Computed values

Task: estimate the r2SCAN result for In3Au2La (C2/m).
Answer: bandwidth of hyperbolic dispersion 0.00 eV and average interband ε₂ between 800 and 2500 nm 52

Q: What does r2SCAN give for Ni2Ti2SiGe (P21/m) (at a pressure of 4 GPa)?
A: The length of lattice vector a is 6.131 Å, the lattice parameter b is 3.652 Å, the length of lattice vector c is 6.995 Å, the density is 6.656 g cm⁻³, the average nearest-neighbor distance is 2.389 Å and the shortest Ni–neighbor distance in the first coordination shell is 2.270 Å.

Q: What does r2SCAN give for RuFeRhGa (F-43m)?
A: The cell volume per atom is 13.3 Å3/atom.

Q: What does r²SCAN with spin–orbit coupling give for p-type transport in ZnKPO4 (Pna21) (remark: The holes are so heavy that they may hop rather than move in bands, which the calculation assumes)?
A: The peak τ-scaled power factor σS²/τ at 300 K is 7.5 ×10¹⁰ W/(m K² s), the peak τ-scaled power factor σS²/τ at 600 K is 7.6 ×10¹⁰ W/(m K² s) and the peak τ-scaled power factor σS²/τ at 900 K is 6.9 ×10¹⁰ W/(m K² s).

Q: What does PBEsol give for Zn2AgMg (P4/mmm)?
A: The softest optical mode frequency at q = 0 (negative if unstable) is 101.6 cm^-1.

Q: What does r²SCAN+rVV10 give for amorphous C53Si38H9 at 2.538 g/cm³ (remark: a learned potential made the glass; this method failed its lab check; its conductivities tend to be low)?
A: The κAF at 600 K is 1.40 W m-1 K-1.

Task: estimate the r²SCAN+rVV10 result for C10H8CdN2O2S2 (P21/c).
Answer: E_hull 353 meV per atom, cohesive energy (E_coh) 4.81 eV per atom and density 2.17 g cm⁻³

Q: What does r2SCAN give for W2Ta (P-3m1)?
A: The Ta 5d PDOS per atom integrated over occupied states is 4.0, the mean energy of the filled tantalum 5d states measured from the Fermi level is -2.29 eV, the W 5d PDOS per atom integrated over occupied states is 4.9 and the mean energy of the filled tungsten 5d states measured from the Fermi level is -2.49 eV.

Q: What does HSE06 give for ZnCoBa2O2S2 (P3m1) ((0001)-plane biaxial strain: +3.6%, cell clamped out of plane)?
A: The total magnetic moment per atom is 0.38 Bohr magnetons per atom.

Q: What does HSE06 with spin–orbit coupling give for p-type transport in K3VO8C (Cm) (remark: The holes are so heavy that they may hop rather than move in bands, which the calculation assumes)?
A: The Seebeck coefficient (1e+18 cm⁻³ doping, 900 K) is 820 uV/K, the Seebeck coefficient (1e+19 cm⁻³ doping, 900 K) is 622 uV/K, the Seebeck coefficient (1e+20 cm⁻³ doping, 900 K) is 423 uV/K and the Seebeck coefficient (1e+21 cm⁻³ doping, 900 K) is 221 uV/K.

Q: What does r²SCAN+U give for orthorhombic TiGd2O5?
A: The shear modulus is 67 GPa and the Young modulus is 173 GPa.

Task: estimate the LDA+U result for Pr2O2S (P-3m1).
Answer: average DOS within approximately ±0.2 eV of the Fermi level 1.675 states/eV per atom, spin polarization near the Fermi level 100 % and largest on-site spin moment 1.916 Bohr magnetons

Q: What does r²SCAN+rVV10 give for CuPb2O2Cl2 (I4/mmm)?
A: The cell volume per atom is 17.9 Å3/atom.

Task: estimate the r2SCAN result for Mn2Co3Ga (P-3m1).
Answer: √⟨u²⟩ per Cartesian component for Mn at 298 K 0.060 Å, √⟨u²⟩ per Cartesian component for Co at 298 K 0.062 Å and √⟨u²⟩ per Cartesian component for Ga at 298 K 0.065 Å

Q: What does SevenNet-l3i5 (machine-learned potential) give for Li2TlNbO4 (I-42m)?
A: The formation enthalpy is -2.00 eV per atom.

Q: What does DD-RSH-CAM give for galena (PbS) (Fm-3m) (based on the r²SCAN-rVV10 crystal structure) (remark: without spin–orbit coupling, which may invert its bands)?
A: The calculated VBM–CBM gap is 0.57 eV.
Measurements on it find a band gap of 0.41 eV (cubic, 298 K).

Task: estimate the r²SCAN+U result for FeV2P3O12 (P-1).
Answer: single-crystal elastic constant C44 63.0 GPa, single-crystal elastic constant C55 54.4 GPa, single-crystal elastic constant C66 54.8 GPa, single-crystal elastic constant C14 1.8 GPa, single-crystal elastic constant C15 -7.1 GPa and single-crystal elastic constant C16 6.2 GPa

Task: estimate the HSE06 result for a neutral H interstitial (H_i) in AlTa2ZrC2 (P63/mmc) (48-atom cell, chemical potentials of the pure elements) (remark: doubtful: it includes the strain energy of another functional's geometry).
Answer: formation energy E_f 0.25 eV

Task: estimate the r2SCAN result for Zn3CuBa (Cmcm).
Answer: minimum Cu–Zn interatomic distance 2.53 Å and minimum Ba–Zn interatomic distance 3.21 Å

Q: What does r²SCAN+rVV10 give for C17H16O4S2 (C2/c)?
A: The minimum C–H interatomic distance is 1.08 Å, the minimum C–C interatomic distance is 1.34 Å and the minimum O–S interatomic distance is 1.44 Å.

Q: What does r²SCAN+rVV10 give for Pd2Ba2As (C2/m)?
A: The ratio of absorption cross-section to particle volume for a small sphere suspended in water at wavelengths of 400 to 700 nm is 20 μm²/μm³ and the ratio of absorption cross-section to particle volume for a small sphere suspended in water at wavelengths of 700 to 1350 nm is 7.3 μm²/μm³.

Q: What does r²SCAN+rVV10 give for BaAl2Te4(100) covered by TiSi2(010) [Cmcm], fit 2?
A: The minimum interfacial distance is 2.69 Å and the interface dipole Δ is -0.670 eV.

Task: estimate the r²SCAN+U+rVV10 result for CsCdMnCl6 (C2).
Answer: electron effective mass m* 8.50 m0

Q: What does r2SCAN give for the (101) surface of SrPd2Sb2 (P4/nmm) (ending in Sr over PdSb)?
A: The surface energy σ is 0.74 J/m^2.